When Ce$_2$NiIr (No. 11) is calculated with r2SCAN, the density of electronic states at ε$_F$ is 1.60 per eV per atom.
We ran r2SCAN on Hf$_2$Cu$_3$Ga (No. 69) and found that its density of electronic states at ε$_F$ is 0.69 per eV per atom.
When Ba$_2$NiRuGa$_6$ (No. 166) is calculated with r2SCAN, the density of electronic states at ε$_F$ is 0.27 per eV per atom.
When V4AlSiC2 (P-6m2) is calculated with r2SCAN, the density of electronic states at ε$_F$ is 0.45 per eV per atom.
We ran r2SCAN on Sc6Pt2In (Immm) and found that its density of electronic states at ε$_F$ is 0.81 per eV per atom.
We ran r2SCAN+rVV10 on AgGaSe2 (Pmn21) and found that its density of electronic states at ε$_F$ is 0.024 per eV per atom.
When Cu$_9$Al$_4$ (No. 215) is calculated with r2SCAN, the density of electronic states at ε$_F$ is 0.22 per eV per atom.
We ran r2SCAN on Ba$_2$YIrO$_6$ (No. 225) and found that its density of electronic states at ε$_F$ is 0.30 per eV per atom.
We ran r2SCAN on SrY$_3$In$_4$ (No. 123) and found that its density of electronic states at ε$_F$ is 0.51 per eV per atom.
When SrCuAu$_2$ (No. 166) is calculated with r2SCAN, the density of electronic states at ε$_F$ is 0.25 per eV per atom.
We ran r2SCAN on Ba$_6$Pt$_2$S (No. 148) and found that its density of electronic states at ε$_F$ is 0.78 per eV per atom.
When La$_3$Pd$_4$Ga$_2$ (No. 12) is calculated with r2SCAN, the density of electronic states at ε$_F$ is 0.75 per eV per atom.
We ran r2SCAN on MgCu$_5$ (No. 12) and found that its density of electronic states at ε$_F$ is 0.29 per eV per atom.
When Sc$_4$NiZn (No. 216) is calculated with r2SCAN, the density of electronic states at ε$_F$ is 1.02 per eV per atom.
We ran r2SCAN on ScCoC (No. 12) and found that its density of electronic states at ε$_F$ is 0.36 per eV per atom.
When Ca$_2$Ir$_3$In$_5$ (No. 36) is calculated with r2SCAN, the density of electronic states at ε$_F$ is 0.44 per eV per atom.